First-principles data

| compound | space group | theory | result |
|---|---|---|---|
| rubidium cadmium gold sulfide RbCdAuS2 | P2/c | r2SCAN+rVV10 | electron mass (at 14° from the normal to the bc plane) 0.37 m_e; electron mass (along b) 0.40 m_e; electron mass (at 14° from c) 0.52 m_e |
| C20H14F4O4 | P-1 | r2SCAN+rVV10 | electron mass (at 2° from [1−10]) 13 m_e |
| Li3FeV(PO4)2F2 | P-1 | r2SCAN+U | electron mass (along a) 2.0 m_e |
| molybdenum oxide Mo4O11 | Pc | r2SCAN+U | electron mass (along b) 0.75 m_e; electron mass (along a) 1.1 m_e; electron mass (along c) 15 m_e |
| CmFeAsO | P4/nmm | r2SCAN | electron mass (in the ab plane) 1.7 m_e; electron mass (along c) 7.5 m_e |
| RbB3H8 | Cmcm | r2SCAN | electron mass (along b) 0.80 m_e; electron mass (along a) 1.1 m_e; electron mass (along c) 4.5 m_e |
| barium tin phosphide Ba5Sn2P6 | Pbam | r2SCAN+rVV10 | electron mass (along c) 0.15 m_e; electron mass (along b) 0.36 m_e; electron mass (along a) 0.51 m_e |
| C30H32N6O2 | P-1 | r2SCAN+rVV10 | electron mass (at 2° from b) 1.7 m_e; electron mass (at 7° from the normal to the bc plane) 23 m_e |
| C14H10F2N2O2 | P21/c | r2SCAN+rVV10 | electron mass (along b) 1.1 m_e; electron mass (at 10° from the normal to the ab plane) 1.4 m_e; electron mass (at 10° from a) 4.0 m_e |
| thallium bismuth neptunium sulfide Tl3BiNp2S6 | C2/m | r2SCAN+rVV10 | electron mass (along [10−1]) 0.18 m_e; electron mass (at 5° from [101]) 0.55 m_e; electron mass (along b) 0.69 m_e |
| Rb2SnSi3O9 | P63/m | r2SCAN | electron mass (in the ab plane) 0.50 m_e; electron mass (along c) 0.42 m_e |
| Ag6Mo10O33 | P-1 | r2SCAN | electron mass (at 8° from a) 2.4 m_e; electron mass (at 7° from b) 19 m_e; electron mass (normal to the ab plane) 49 m_e |